At the r²SCAN level, Y<sub>3</sub>Pd<sub>8</sub>Cu in R3m, No. 160 shows an energy above the convex hull of 162 meV/atom, an atomization energy per atom of 4.76 eV/atom, a DOS(E<sub>F</sub>) of 0.49 per eV per atom, a bare electronic specific heat coefficient γ of 13.8 mJ/(mol K²) and a volumetric mass density of 9.09 g/cm3. According to r²SCAN, La<sub>3</sub>AgAl<sub>3</sub> in C2/m, No. 12 has an energy above the convex hull of 55 meV/atom, an atomization energy per atom of 4.03 eV/atom, a DOS(E<sub>F</sub>) of 0.63 per eV per atom, a bare electronic specific heat coefficient γ of 10.29 mJ/(mol K²) and a volumetric mass density of 5.52 g/cm3.